First-principles data

r²SCAN with spin–orbit coupling run on Zr2TlC MAX phase (remark: The undoped crystal's own electrons and holes change the coefficient by 10 μV/K or more up to 10²¹ per cm³ at 300 K, up to 10²¹ at 600 K and up to 10²¹ at 900 K, and the second set's often at heavier doping and lower temperature too. Those values hang on the overlap, and on giving electrons and holes the same relaxation time. r2SCAN can close a real gap. HSE06 gives these bands no gap) finished: Seebeck coefficient at zero doping and 300 K with 1/τ(E) ∝ DOS(E) = -16 uV/K, Seebeck coefficient at zero doping and 600 K with 1/τ(E) ∝ DOS(E) = -15 uV/K, Seebeck coefficient at zero doping and 900 K with 1/τ(E) ∝ DOS(E) = -13 uV/K
HSE run on NiPt5Cu4Ga2 (C2/m) finished: density of electronic states g(E) within roughly 0.4 eV on either side of the Fermi level = 0.271 states/eV per atom
r²SCAN shifted to the HSE06 gap run on trigonal SrPdUO6 (strontium palladium uranium oxide) (P-31c, #163) finished: direct-transition absorption onset at α = 1 × 10⁴ cm⁻¹ = 3.10 eV, calculated offset of the absorption onset above the band gap = 0.02 eV, direct-transition absorption onset at α = 10 × 10⁴ cm⁻¹ = 3.93 eV, linear absorption coefficient (direct transitions, 589 nm) = 0.00 per μm, photovoltaic efficiency limit of a 0.5 μm film from direct optical transitions = 3.4 %
r²SCAN+rVV10 with HSE06 band edges run on Pt3Sn(111)/magnesium oxide (001) finished: n-type Schottky barrier height = 3.98 eV
r²SCAN+rVV10 run on rhombohedral Na3Tl5I8 (sodium thallium iodide) (R-3m, #166) finished: calculated minimum direct energy gap = 2.27 eV, calculated band gap including spin-orbit coupling = 1.79 eV
r²SCAN run on tetragonal Cr5P4 (chromium phosphide) (I4/m, #87) finished: magnetic moment per atom = 0.00 μ_B/atom
MACE-MPA-0 (machine-learned potential) run on B2 IrAl (Pm-3m, #221), ε_biax = +1.5% in the (110) plane finished: lowest ω_opt(Γ) (< 0 if imaginary) = 219.0 1/cm
HSE06 with spin–orbit coupling run on AlSb (P42/mnm), holes finished: peak τ-scaled power factor σS²/τ at 300 K under the constraint abs(S) ≥ 100 μV K⁻¹ = 3.6 ×10¹⁰ W/(m K² s), peak τ-scaled power factor σS²/τ at 900 K under the constraint abs(S) ≥ 100 μV K⁻¹ = 27 ×10¹⁰ W/(m K² s)